* trigonal Mo2 S1 Se7 W2 (space group P3m1): r2SCAN+D3(BJ) volume of the conventional unit cell 241.9 Å³, number of formula units Z 1
* CrPt8 (space group I4/mmm): r2SCAN volume of the conventional unit cell 270.9 Å³, number of formula units Z 2
* rhombohedral Ga1 Li1 O6 Ti2 (space group R3): r2SCANh volume of the conventional unit cell (hexagonal axes) 294.0 Å³, number of atoms in the cell 30
* tetragonal N2 Ni1 O1 Pb3 (space group P4/mmm): PBEsol volume of the conventional unit cell 118.6 Å³, number of atoms in the cell 7
* tetragonal Br2 Cl4 Hf1 Rb2 (space group I4/mmm): r2SCAN+rVV10 volume of the conventional unit cell (Z = 2) 534.4 Å³
* pyrite-type ruthenium(IV) sulfide: r2SCAN volume of the conventional unit cell (12 atoms) 178.6 Å³
* rhombohedral Al2 Ga1 O6 Sc1 (space group R3): SevenNet-l3i5 (machine-learned potential) volume of the conventional unit cell (hexagonal axes) 292.1 Å³, number of formula units Z 3
* tetragonal yttrium oxide bromide (space group P4/nmm): r2SCAN+D3 volume of the conventional unit cell (6 atoms) 121.1 Å³